First-principles data

vdW-DF-cx gives IrWO₄ (I4₁md) a calculated band gap of 0.00 eV.
DFT (r2SCAN) gives SrCaAg4In2 (R-3m) a nearest-neighbour bond length d(Ag–In) of 2.86 Å, a nearest-neighbour bond length d(Ca–Ag) of 2.93 Å and a nearest-neighbour bond length d(Sr–Ag) of 3.21 Å.
MACE-MPA-0 (machine-learned potential) predicts that NaBa₂O₆Cl (Fm-3m) (remark: without LO-TO splitting) has a highest Γ-point phonon frequency of 528 1/cm.
DFT (r2SCAN) predicts that BaCdPF (P4/nmm) has a vibrational free energy at 50 K of 29 meV per atom, a vibrational free energy at 100 K of 24 meV per atom, a vibrational free energy at 200 K of 3 meV per atom, a vibrational free energy at 298 K of -30 meV per atom, a vibrational free energy at 600 K of -171 meV per atom and a vibrational free energy at 1000 K of -419 meV per atom.
r2SCAN+rVV10 predicts that melt-quenched amorphous Ti₂₁.₄Bi₁₄.₃O₆₄.₃ (remark: a learned potential made the glass) has a harmonic specific heat at 100 K of 0.168 J/(g K), a harmonic specific heat at 150 K of 0.246 J/(g K), a harmonic specific heat at 200 K of 0.306 J/(g K), a harmonic specific heat at 250 K of 0.350 J/(g K), a harmonic specific heat at room temperature of 0.382 J/(g K) and a harmonic specific heat at 400 K of 0.422 J/(g K).
DFT (r2SCAN) gives Ni5InGa2 (I4/mmm) a 4s orbital population per Ga atom (occupied states) of 1.1, a Ga 4s-band center vs. EF (occupied states) of -7.85 eV, a 4p orbital population per Ga atom (occupied states) of 2.5 and a Ga 4p-band center vs. EF (occupied states) of -4.77 eV.
r2SCAN+rVV10 predicts that tungsten trisulfide (WS₃) (Amm2) has a net magnetic moment μ of 0.00 Bohr magnetons per atom.
DFT (r2SCAN) gives the (10-1) surface of Rb2PaF7 (C2/c) (ending in F over Rb, from the bulk band edges) an E_vac − E_VBM of 8.00 eV.
DFT (r2SCAN) predicts that La6AlBi (P4/mmm) has a modulus of rigidity (G) of 20.4 GPa, a modulus of elasticity in tension of 52.6 GPa, a Poisson's ratio of 0.29, a density ρ of 6.96 g/cm^3, a bulk modulus B of 41.4 GPa and a universal elastic anisotropy index of 0.82.
r2SCAN+rVV10 predicts that melt-quenched amorphous Zr₁₇.₇Sc₁₁.₆Hf₆.₉O₅₈N₅.₇ (remark: a learned potential made the glass) has a density ρ of 5.806 g/cm^3, a modulus of elasticity in tension of 149.543 GPa, an average cation CN of 6.181, a bond length averaged over all bonds of 2.125 Å and an energy of formation from the elements of -3.521 eV/atom.
DFT (r2SCAN) gives Be₂Si₂AsP₃ (C2) an electron DOS effective mass of 0.41 mₑ, an effective density of states at the conduction band edge at room temperature of 6.7e+18 cm^-3, an energy separation to the next conduction band of 0.23 eV, a mh of 0.41 mₑ, a hole DOS effective mass of 1.3 mₑ and a VB effective density of states at room temperature of 3.6e+19 cm^-3.
DFT (r2SCAN) gives BaMgMnS3 (Cmcm) a centroid of the Ba-projected phonon DOS of 81 1/cm, a centroid of the Mg-projected phonon DOS of 196 1/cm, a centroid of the Mn-projected phonon DOS of 182 1/cm and a centroid of the S-projected phonon DOS of 215 1/cm.